At the r²SCAN+rVV10 level, Bi2CuSnSe5 (Cmc21) shows a unit cell volume (Z = 4) of 926.6 Å³. According to PBEsol, LaScGa2O6 (P4/mmm) has a volume of the conventional unit cell of 111.7 Å³, a number of atoms in the cell of 10 and a volume per atom of 11.17 Å³. At the PBEsol level, PbSiO4 (I-4) shows a unit cell volume (12 atoms) of 217.3 Å³ and a volume per atom of 18.11 Å³. According to r²SCAN+rVV10, PdPt2Tl3 (Cmmm) has a cell volume V of 256.7 Å³, a number of atoms in the cell of 12 and a volume per atom of 21.39 Å³. According to rev-vdW-DF2, Pt2SSe3 (Pm) has a unit cell volume of 119.8 Å³ and a number of formula units Z of 1. At the PBE level, ScHf5 (P-62m) shows a unit cell volume (Z = 1) of 135.5 Å³. At the r²SCAN level, GdAg6O8Cl (Fm-3m) shows a unit cell volume of 978.6 Å³ and a number of atoms in the cell of 64. According to r²SCAN, Rh2HfGe (I4/mmm) has a unit cell volume of 122.5 Å³ and a number of atoms in the cell of 8.